- M-type LuTaO4 (C2/c), -2.4% biaxial strain in the (001) plane: r²SCAN ΔE vs. the undeformed cell 12.21 meV/atom, average of the two in-plane principal stresses (tension taken as positive) -7.151 GPa